DFT results

Zr7Ir3 [P63mc] | r2SCAN meta-GGA (remark: the crystal is unstable) | exothermicity of the H$_2$ uptake reaction 2.52 eV per molecule